Simulation summary

| Crystal | Symmetry | Theory | ρ [g/cm³] | Decomposition energy ΔEd (compound minus competing phases) [meV atom⁻¹] | Cohesive energy [eV per atom] | N(EF) [per eV per atom] |
|---|---|---|---|---|---|---|
| PdRaAs₂ | Cmcm | r²SCAN+rVV10 | 8.23 | -7 | 3.90 | 0.30 |